{"formula": "RuNiGe2", "sg": "P4/mmm", "xc": "DFT (PBEsol)", "elastic constant C13 [GPa]": 156.6, "elastic constant C33 [GPa]": 263.3, "elastic constant C44 [GPa]": 39.40, "Poisson's ratio (Hill average)": 0.388, "longitudinal speed of sound in a polycrystal [km/s]": 5.125, "transverse speed of sound in a polycrystal [km/s]": 2.189}